First-principles data

Ti6Pd5Sn (No. 71) / DFT-r2SCAN / mean Ti Bader volume 11.2 Å^3 / mean Pd Bader volume 20.6 Å^3 / mean Sn Bader volume 22.2 Å^3
Ba3CeCrS6 (R-3c) / r2SCAN+rVV10 / Vzz(Ba) -6.32 ×10²¹ V/m² / asymmetry parameter of the electric field gradient at Ba 0.94 / absolute value of eQV_zz/h at the barium nucleus 36.1 MHz / Ba NQR frequency ν_NQR (highest line) 20.5 MHz / Vzz(Cr) -0.57 ×10²¹ V/m² / asymmetry parameter of the electric field gradient at Cr 0.00